Computed values

* Al<sub>5</sub>InP<sub>5</sub>As (space group No. 146): PBE unit cell volume (hexagonal axes, Z = 3) 795.7 Å³
* Ag<sub>2</sub>NiF<sub>4</sub> (space group No. 14): r2SCAN volume of the unit cell 180.3 Å³, number of formula units Z 2, volume per atom 12.88 Å³
* PbTiF<sub>6</sub> (space group No. 166): r2SCAN volume of the unit cell (hexagonal axes, 24 atoms) 317.5 Å³
* Ru<sub>2</sub>CoAl<sub>4</sub> (space group No. 166): PET-OMat-S (machine-learned potential) unit-cell volume (hexagonal axes) 303.5 Å³, number of atoms in the cell 21
* Mg<sub>2</sub>Cd<sub>4</sub>SeS<sub>4</sub>Te (space group No. 8): PET-OMAD-S (machine-learned potential) unit cell volume (Z = 2) 625.9 Å³
* Pb<sub>2</sub>CuCdO<sub>4</sub> (space group No. 123): r2SCAN cell volume V 131.6 Å³, number of atoms in the cell 8
* SrMgAu<sub>2</sub>Zn<sub>2</sub> (space group No. 164): HSE06 unit-cell volume (6 atoms) 129.4 Å³
* TiBiFe2O6 (space group R3, #146): PBEsol (remark: not the ground state) conventional cell volume (hexagonal axes, 30 atoms) 344.4 Å³